First-principles data

Compound  Symmetry  Theory  Unit cell volume (10 atoms) [Å³]  Volume per atom [Å³]
BaLaCu₂O₆  No. 123  DFT-PBE  121.2  12.12